Simulation summary

MoRuNiAl (F-43m)
functional: DFT-PBEsol
cell volume V: 213.4 Å³
number of atoms in the cell: 16

HfSi5N8 (Pm)
functional: DFT (LDA)
cell volume V (14 atoms): 157.5 Å³

HfZrN2 (P4/mmm)
functional: r2SCAN+rVV10
cell volume V: 46.86 Å³
number of atoms in the cell: 4

Ga6P2AsSb3 (P3m1)
functional: DFT-PBEsol
cell volume V: 295.8 Å³
number of atoms in the cell: 12

Zr5W (C2/m)
functional: DFT-HSE06
cell volume V: 264.2 Å³
number of atoms in the cell: 12

PdV2Te4 (I4_1/amd)
functional: r2SCAN+rVV10
cell volume V (Z = 4): 677.9 Å³

CaFeAuP (P4/nmm)
functional: DFT-r2SCAN
cell volume V (8 atoms): 149.8 Å³
volume per atom: 18.72 Å³

Tm3Co3Ga8 (Immm)
functional: DFT-PBE
cell volume V: 474.9 Å³
number of formula units Z: 2

LaY2In3Te6 (C2/m)
functional: r2SCAN+rVV10
cell volume V: 823.9 Å³
number of atoms in the cell: 24

ordered PbGe0.5Sn0.5 (Pmm2)
functional: PET-OMAD-S (machine-learned potential)
cell volume V (4 atoms): 138.8 Å³
volume per atom: 34.71 Å³

Pt7Rh (P4/mmm)
functional: GFN1-xTB (tight binding)
cell volume V (Z = 1): 136.3 Å³

BaSrZr2O6 (Imm2)
functional: DFT (LDA)
cell volume V: 277.8 Å³
number of formula units Z: 2

TiAgGa2 (P-6m2)
functional: PET-OMat-S (machine-learned potential)
cell volume V: 67.32 Å³
number of formula units Z: 1

tin(IV) oxide (SnO2) (P3_121)
functional: PBE+D3(BJ)
cell volume V: 147.7 Å³
number of atoms in the cell: 9

Bi2MgI2 (R-3m)
functional: DFT-r2SCAN
cell volume V (hexagonal axes): 589.8 Å³
number of formula units Z: 3

CaInSnH (P3m1)
functional: DFT-r2SCAN
cell volume V (4 atoms): 92.15 Å³

TiNb2 (P4/mmm)
functional: DFT-PBE
cell volume V: 106.4 Å³
number of atoms in the cell: 6

RbK2Mn2F7 (I4/mmm)
functional: PBE+U
cell volume V (24 atoms): 402.5 Å³

DyPd3Be2 (P6/mmm)
functional: DFT-r2SCAN
cell volume V (Z = 1): 88.68 Å³
volume per atom: 14.78 Å³

PdTiS2 (Pnma)
functional: r2SCAN+rVV10
cell volume V: 252.2 Å³
number of atoms in the cell: 16
volume per atom: 15.76 Å³

PtWSe4 (P3m1)
functional: GFN1-xTB (tight binding)
cell volume V (Z = 1): 108.8 Å³

beta-HgS (F-43m)
functional: WC
cell volume V: 205.5 Å³
number of formula units Z: 4

GeHf2Te3 (P-3m1)
functional: optB88-vdW
cell volume V: 164.5 Å³
number of formula units Z: 1

Ba2AuScO4 (P4/mmm)
functional: DFT-r2SCAN
cell volume V: 141.9 Å³
number of atoms in the cell: 8

Ba2SiPo2S2 (P2_1/m)
functional: r2SCAN+rVV10
cell volume V: 453.0 Å³
number of atoms in the cell: 14

W7Ge (P4/mmm)
functional: DFT-r2SCAN
cell volume V (Z = 1): 125.4 Å³
volume per atom: 15.67 Å³

In5GaP2Sb4 (Cm)
functional: DFT-r2SCAN
cell volume V (Z = 2): 738.2 Å³

Pd8AuSn6 (R-3)
functional: DFT-PBEsol
cell volume V (hexagonal axes): 852.2 Å³
number of atoms in the cell: 45

CaLiPb (I4/mmm)
functional: WC
cell volume V: 321.4 Å³
number of atoms in the cell: 12

Ta3Ga2 (P4/mbm)
functional: PET-MAD-S 1.6 (machine-learned potential)
cell volume V: 165.1 Å³
number of formula units Z: 2

Ni2AsI (P-6m2)
functional: PET-OMat-S (machine-learned potential)
cell volume V (4 atoms): 71.48 Å³

Cs4Li3F7 (C2)
functional: DFT-r2SCAN
cell volume V (Z = 4): 1133 Å³
volume per atom: 20.24 Å³